Computed values

Task: estimate the r2SCAN+U result for monoclinic BaNi3FeO8 (space group C2/m, no. 12) (temperature: 600 K).
Answer: 50% quantile of the κL-weighted phonon frequency distribution 125 1/cm and 90% quantile of the κL-weighted phonon frequency distribution 277 1/cm

Q: What does r2SCAN+rVV10 give for the (131) surface plane of monoclinic NaTlGa2Te3 (space group C2/m, no. 12)?
A: The surface energy σ is 0.35 J m-2.

Q: What does HSE06 give for a neutral vacant Ag site (site 1 of 5) in tetragonal Ag12Zn3Ga (space group P4/mmm, no. 123) (supercell of 32 atoms)?
A: The electronic density of states near the Fermi level (within about 0.4 eV) is 0.241 states/eV per atom.

Q: What does r2SCAN and r2SCAN+rVV10 give for Al2BiAs (space group I-42d)?
A: The high-frequency dielectric constant is 11.1, the ionic permittivity is 1.89, the refractive index is 3.33, the Δn is 0.011, the sub-bandgap reflectance is 0.289 and the electronic contribution to the polarizability is 19.8 Å³ per formula unit.